Calculated properties

tetragonal NiCo2Pd (space group P4mm, tetragonal)
functional: vdW-DF-cx
remark: doubtful: it includes the strain energy of another functional's geometry
formation energy from the elements: 0.04 eV per atom